Simulation summary

With r2SCAN, we obtain for tetragonal MgZr2Ga (P4/mmm) a volume-normalized absorption cross section of a small nanosphere in water (400–700 nm) of 16 μm²/μm³ and a volume-normalized absorption cross section of a small nanosphere in water (700–1350 nm) of 6.6 μm²/μm³.